First-principles data

PdCoLa<sub>2</sub>N [No. 123] / r²SCAN / quadrupole coupling size (Co) 85.4 MHz / highest NQR line (Co) 18.2 MHz / field gradient Vzz (N) 0.26 ×10²¹ V/m² / field gradient's asymmetry (N) 0.31 / quadrupole coupling size (N) 0.127 MHz / highest NQR line (N) 0.105 MHz
Sn3Sb2As [I4/mmm] / r²SCAN+rVV10 / quadrupole coupling size (As) 21.5 MHz / highest NQR line (As) 10.7 MHz
orthorhombic sodium perchlorate / r²SCAN / quadrupole coupling size (Cl) 1.36 MHz / highest NQR line (Cl) 0.715 MHz
TiNaCsO<sub>3</sub> [No. 63] / r²SCAN / quadrupole coupling size (Na) 2.63 MHz / highest NQR line (Na) 1.40 MHz / field gradient Vzz (Ti) -2.22 ×10²¹ V/m² / field gradient's asymmetry (Ti) 0.96 / quadrupole coupling size (Ti) 13.2 MHz / highest NQR line (Ti) 2.56 MHz
CsVO<sub>5</sub>P [No. 19] / r²SCAN+U / quadrupole coupling size (V) 10.1 MHz / highest NQR line (V) 2.17 MHz / field gradient Vzz (P) 1.46 ×10²¹ V/m² / field gradient's asymmetry (P) 0.07
Mn<sub>2</sub>CaSbO<sub>4</sub> [No. 15] / r²SCAN+U / quadrupole coupling size (Sb) 584 MHz / highest NQR line (Sb) 175 MHz
InNi<sub>4</sub>Nb [No. 63] / r²SCAN / quadrupole coupling size (In) 289 MHz / highest NQR line (In) 48.0 MHz
MoScC<sub>2</sub> [No. 166] / r²SCAN / quadrupole coupling size (Mo) 4.66 MHz / highest NQR line (Mo) 1.40 MHz / field gradient Vzz (C) -0.70 ×10²¹ V/m² / field gradient's asymmetry (C) 0.00
ZnZr<sub>3</sub>Hf<sub>3</sub>Sb<sub>2</sub> [No. 189] / r²SCAN / quadrupole coupling size (Zr) 29.1 MHz / highest NQR line (Zr) 8.28 MHz / field gradient Vzz (Zn) -4.69 ×10²¹ V/m² / field gradient's asymmetry (Zn) 0.00 / quadrupole coupling size (Zn) 13.8 MHz / highest NQR line (Zn) 4.15 MHz
BaInAmO4 [#14] / r²SCAN / quadrupole coupling size (In) 79.8 MHz / highest NQR line (In) 12.5 MHz
AuNi<sub>2</sub>Ba<sub>2</sub> [No. 71] / r²SCAN / quadrupole coupling size (Ni) 18.0 MHz / highest NQR line (Ni) 9.49 MHz
AuAg<sub>2</sub>Cu<sub>2</sub>Pd<sub>2</sub> [No. 12] / r²SCAN / quadrupole coupling size (Cu) 1.50 MHz / highest NQR line (Cu) 0.766 MHz / field gradient Vzz (Ag) 2.88 ×10²¹ V/m² / field gradient's asymmetry (Ag) 0.10
CoKO<sub>2</sub> [No. 122] / r²SCAN+U / quadrupole coupling size (Co) 135 MHz / highest NQR line (Co) 29.0 MHz / field gradient Vzz (O) 6.10 ×10²¹ V/m² / field gradient's asymmetry (O) 0.57 / quadrupole coupling size (O) 3.77 MHz / highest NQR line (O) 1.07 MHz
YAgGe2S6 [C2/c] / r²SCAN / quadrupole coupling size (Ge) 14.5 MHz / highest NQR line (Ge) 2.38 MHz
Al<sub>2</sub>CuPdLa [No. 129] / r²SCAN / quadrupole coupling size (Pd) 14.1 MHz / highest NQR line (Pd) 4.23 MHz / field gradient Vzz (Cu) 0.76 ×10²¹ V/m² / field gradient's asymmetry (Cu) 0.00 / quadrupole coupling size (Cu) 4.05 MHz / highest NQR line (Cu) 2.03 MHz
scandium nickel borocarbide [No. 139] / r²SCAN / quadrupole coupling size (Ni) 11.3 MHz / highest NQR line (Ni) 5.64 MHz / field gradient Vzz (B) -1.47 ×10²¹ V/m² / field gradient's asymmetry (B) 0.00 / quadrupole coupling size (B) 1.45 MHz / highest NQR line (B) 0.723 MHz
Bi<sub>3</sub>Ca<sub>10</sub>Sb<sub>3</sub> [No. 189] / r²SCAN+rVV10 / quadrupole coupling size (Sb) 63.8 MHz / highest NQR line (Sb) 17.2 MHz
SrCuAsSe3 [P21/m] / r²SCAN / quadrupole coupling size (Cu) 11.3 MHz / highest NQR line (Cu) 5.68 MHz / field gradient Vzz (As) -5.54 ×10²¹ V/m² / field gradient's asymmetry (As) 0.18 / quadrupole coupling size (As) 41.7 MHz / highest NQR line (As) 20.9 MHz
AlCuPdLa [No. 160] / r²SCAN / quadrupole coupling size (Pd) 214 MHz / highest NQR line (Pd) 64.3 MHz / field gradient Vzz (Cu) 6.95 ×10²¹ V/m² / field gradient's asymmetry (Cu) 0.00 / quadrupole coupling size (Cu) 36.9 MHz / highest NQR line (Cu) 18.5 MHz
GaBiTeO<sub>6</sub> [No. 149] / r²SCAN / quadrupole coupling size (Ga) 8.88 MHz / highest NQR line (Ga) 4.44 MHz / field gradient Vzz (Te) 2.91 ×10²¹ V/m² / field gradient's asymmetry (Te) 0.00 / field gradient Vzz (O) 9.94 ×10²¹ V/m² / field gradient's asymmetry (O) 0.95
NiMnTeO6 [P42nm] / r²SCAN+U / quadrupole coupling size (Mn) 7.11 MHz / highest NQR line (Mn) 2.13 MHz / field gradient Vzz (Te) -2.16 ×10²¹ V/m² / field gradient's asymmetry (Te) 0.75
Al<sub>2</sub>Cu<sub>4</sub>ZrSc [No. 123] / r²SCAN / quadrupole coupling size (Zr) 5.39 MHz / highest NQR line (Zr) 1.62 MHz / field gradient Vzz (Cu) 0.73 ×10²¹ V/m² / field gradient's asymmetry (Cu) 0.83 / quadrupole coupling size (Cu) 3.88 MHz / highest NQR line (Cu) 2.15 MHz
CoMnTa<sub>4</sub> [No. 97] / r²SCAN / quadrupole coupling size (Mn) 9.03 MHz / highest NQR line (Mn) 2.71 MHz / field gradient Vzz (Co) 1.02 ×10²¹ V/m² / field gradient's asymmetry (Co) 0.00 / quadrupole coupling size (Co) 10.4 MHz / highest NQR line (Co) 2.23 MHz
HfZrTiPd4P4 [Pm] / r²SCAN / quadrupole coupling size (Zr) 12.0 MHz / highest NQR line (Zr) 3.54 MHz / field gradient Vzz (Ti) -1.76 ×10²¹ V/m² / field gradient's asymmetry (Ti) 0.02 / quadrupole coupling size (Ti) 10.5 MHz / highest NQR line (Ti) 2.25 MHz
Co<sub>2</sub>CsF<sub>6</sub> [No. 141] / r²SCAN+U / quadrupole coupling size (Co) 117 MHz / highest NQR line (Co) 24.0 MHz
AlZn<sub>2</sub>La<sub>8</sub> [No. 12] / r²SCAN / quadrupole coupling size (Al) 1.92 MHz / highest NQR line (Al) 0.575 MHz
BiMnCs [No. 129] / r²SCAN+rVV10 / quadrupole coupling size (Mn) 12.2 MHz / highest NQR line (Mn) 3.67 MHz / field gradient Vzz (Bi) -0.50 ×10²¹ V/m² / field gradient's asymmetry (Bi) 0.00 / quadrupole coupling size (Bi) 5.15 MHz / highest NQR line (Bi) 0.858 MHz
KRbGeSeS<sub>2</sub> [No. 12] / r²SCAN+rVV10 / quadrupole coupling size (K) 1.20 MHz / highest NQR line (K) 0.682 MHz / field gradient Vzz (Ge) -8.63 ×10²¹ V/m² / field gradient's asymmetry (Ge) 0.76 / quadrupole coupling size (Ge) 40.9 MHz / highest NQR line (Ge) 6.49 MHz
ZnTi<sub>4</sub>Hf [No. 123] / r²SCAN / quadrupole coupling size (Zn) 5.09 MHz / highest NQR line (Zn) 1.53 MHz
Rh3CuGa4 [I4/mmm] / r²SCAN / quadrupole coupling size (Ga) 24.2 MHz / highest NQR line (Ga) 12.1 MHz
InRh<sub>4</sub>La<sub>2</sub>Sb<sub>3</sub> [No. 115] / r²SCAN / quadrupole coupling size (In) 153 MHz / highest NQR line (In) 25.5 MHz
SnGa<sub>2</sub>In<sub>2</sub> [No. 12] / r²SCAN / quadrupole coupling size (Ga) 19.4 MHz / highest NQR line (Ga) 10.2 MHz / field gradient Vzz (Sn) 2.96 ×10²¹ V/m² / field gradient's asymmetry (Sn) 0.44